Computed values

We ran GGA-PBE on titanium orthosilicate (TiSiO₄) in I-4m2, no. 119 and found that its lowest zone-centre optic mode frequency (negative when imaginary) is -29.35 1/cm.
When AlBP2 in R3m (+1.6% uniaxial strain along [0001], other dimensions held) is calculated with PET-MAD-S 1.6 (machine-learned potential), the lowest zone-centre optic mode frequency (negative when imaginary) is 148.9 1/cm.
We ran GGA-PBE on hcp Re in P63/mmc and found that its lowest zone-centre optic mode frequency (negative when imaginary) is 81.24 1/cm.
We ran PET-OMat-S (machine-learned potential) on Ir₂RhAg in P3m1, no. 156 and found that its lowest zone-centre optic mode frequency (negative when imaginary) is 63.16 1/cm.
We ran GGA-PBEsol on PbZnS₂ in P6₃mc, no. 186 and found that its lowest zone-centre optic mode frequency (negative when imaginary) is -25.98 1/cm.
When Cs2NaBiCl6 in Fm-3m is calculated with GGA-PBEsol, the lowest zone-centre optic mode frequency (negative when imaginary) is -30.89 1/cm.
When Zn₂SSe in P3m1, no. 156 (uniaxial strain ∥ [11-20]: -1.5%) is calculated with Stillinger-Weber (force field), the lowest zone-centre optic mode frequency (negative when imaginary) is 97.54 1/cm.
We ran GGA-PBEsol on Al₃AsSb₂ in P3m1, no. 156 ((10-10) biaxial strain, ε = -2%) and found that its lowest zone-centre optic mode frequency (negative when imaginary) is 40.19 1/cm.